Crystal & Symmetry & Method & L* & CIE 1976 a* coordinate & CIELAB yellow-blue coordinate b* & CIELAB chroma C* \\
\hline
Ir$_{2}$Zn$_{3}$Al$_{8}$ & Cmmm, #65 & r2SCAN & 76 & 1 & -5 & 5 \\
NiPtTe$_{2}$ & R3m, #160 & r2SCAN+rVV10 & 82 & 0.00 & 13 & 13 \\
Cu$_{3}$Au$_{3}$Ga & P6$_{3}$/m, #176 & r2SCAN & 87 & 3 & 12 & 13 \\
Cr$_{2}$Ni$_{5}$Rh & Immm, #71 & r2SCAN & 84 & -1 & 3 & 4 \\
Ca$_{3}$Mg$_{7}$Al$_{2}$ & R-3m, #166 & r2SCAN & 88 & -1 & 0.00 & 1 \\
DyZnIn & P6$_{3}$/mmc, #194 & r2SCAN & 71 & 4 & -1 & 4 \\
NbGa2Al & I4/mmm & r2SCAN & 77 & 1 & -2 & 2 \\
ScMnFeSi2 & I-4m2 & r2SCAN & 75 & 1 & 3 & 4 \\
LaPt$_{2}$Au$_{3}$ & Imm2, #44 & r2SCAN & 78 & 2 & -1 & 2 \\
Yb4Ge3Si & Pmm2 & r2SCAN & 67 & -3 & -2 & 3 \\
La2SiP4 & P21/m & r2SCAN & 64 & 1 & -5 & 6 \\
RhIr$_{3}$Ga$_{4}$ & P4/mmm, #123 & r2SCAN & 74 & 1 & 0.00 & 1 \\